| Crystal | Symmetry | Case | Method | Debye temperature (elastic) [K] |
|---|---|---|---|---|
| TaNb$_{3}$AsN$_{3}$ | Pmm2, #25 | - | PBEsol | 480.6 |
| cesium gold hydride Cs$_{2}$AuH | R-3m, #166 | - | WC | 94.58 |
| BaCdSe$_{2}$O$_{6}$ | R-3, #148 | - | PBEsol | 269.7 |
| GeSn$_{3}$TeSe$_{3}$ | Imma, #74 | Imma configuration, 50% heteroatomic pairs | PET-OMAD-S (machine-learned potential) | 221.5 |
| Nb6CoRh | Pm-3 | 1 + 1 superlattice | SevenNet-0 (machine-learned potential) | 303.8 |
| GaAlBAs$_{3}$ | P3m1, #156 | - | PBEsol | 400.7 |
| cesium cadmium tin silicide Cs$_{4}$Cd$_{2}$SnSi | Amm2, #38 | - | LDA | 109.1 |
| Cs3KRb2Au3I3 | Cm | - | PBEsol | 93.07 |
| TiNi2Au | P4/mmm | - | PBEsol | 333.2 |
| Mo2Co3Al | P63/mmc | - | EAM (force field) | 336.7 |
| Li$_{6}$AsBi | P-6m2, #187 | - | r2SCAN | 324.3 |
| Al$_{3}$PAsSb | Cm, #8 | - | PET-OMat-S (machine-learned potential) | 371.7 |
| ZnAlBS$_{4}$ | I-4, #82 | - | PBEsol | 419.4 |
| Ti$_{2}$CSn | C2/m, #12 | - | PBEsol | 454.8 |
| Ta10NbV | C2/m | - | PBEsol | 259.8 |